Computed values

Ba2VO3H in Immm
functional: DFT-PBEsol
volume of the unit cell: 201.5 Å³
number of atoms in the cell: 14

LiBa4SbTe3 in P3m1
functional: optB86b-vdW
volume of the conventional unit cell (9 atoms): 349.3 Å³
volume per atom: 38.81 Å³

AcAs in Fm-3m
functional: r2SCAN+rVV10
unit cell volume (8 atoms): 264.2 Å³
volume per atom: 33.03 Å³

Al4C2Ge in R3m
functional: DFT-PBE
unit cell volume (hexagonal axes): 306.5 Å³
number of atoms in the cell: 21

LiEuMgF5 in Amm2
functional: DFT-r2SCAN
unit cell volume: 182.4 Å³
number of formula units Z: 2

HfCu4Zn in F-43m
functional: MS-B86bl
conventional cell volume: 320.3 Å³
number of atoms in the cell: 24

Na2Ga2O(BO3)2 in P-31c
functional: DFT-r2SCAN
unit cell volume: 318.0 Å³
number of atoms in the cell: 26

SrSb in P63/mmc
functional: DFT-r2SCAN
cell volume V: 149.6 Å³
number of formula units Z: 2
volume per atom: 37.41 Å³

C6H9N2O5P in Cc
functional: r2SCAN+rVV10
cell volume (92 atoms): 865.7 Å³
volume per atom: 9.410 Å³

Sc4AsS3 in I4/mmm
functional: SCAN+rVV10
unit cell volume: 292.9 Å³
number of formula units Z: 2
volume per atom: 18.31 Å³

HfTiS2Se2 in C2
functional: PET-OMat-S (machine-learned potential)
unit cell volume: 374.4 Å³
number of atoms in the cell: 12

orthoferrite YFeO3
functional: r2SCAN+U
volume of the conventional unit cell: 225.8 Å³
number of formula units Z: 4

Zr10AlPb6Sn in P-31m
functional: SevenNet-l3i5 (machine-learned potential)
unit-cell volume (18 atoms): 414.6 Å³

RbK2Br3 in P-3m1
functional: mBEEF
cell volume V: 231.6 Å³
number of atoms in the cell: 6
volume per atom: 38.60 Å³

Co2AsO6 in C2/m
functional: r2SCAN+U
unit-cell volume (Z = 2): 192.4 Å³

Ag2PAs2Br in Pmn21
functional: PET-OMat-S (machine-learned potential)
unit cell volume (Z = 2): 310.4 Å³
volume per atom: 25.86 Å³